DFT results

formula	symmetry	system	theory	result
Ge3N4	P31c	Nd on Ge's site, site 6c at 0.08 0.51 0	r²SCAN with HSE06 band edges	emission width at 300 K (electron capture at charge 0) 0.53 eV
magnesium zirconium palladium antimonide MgZrPd2Sb2	No. 122	-	r²SCAN	mean on site force constant (Mg) 63 N/m; mean on site force constant (Zr) 168 N/m; mean on site force constant (Pd) 130 N/m; mean on site force constant (Sb) 145 N/m
indium disilicate (010) [C2/m]/magnesium chloride (0001) [P-3m1] interface	-	-	r²SCAN+rVV10	work of separation 0.315 J/m²; shortest distance across 2.78 Å; interface dipole 0.492 eV
germanium dioxide (10-10) [P3121]/AlGaN2(100) [Pmc21] [wurtzite (11-20)] heterojunction	-	-	r²SCAN+rVV10 with HSE06 band edges	valence offset (film less substrate) -1.20 eV; conduction offset (film less substrate) -0.16 eV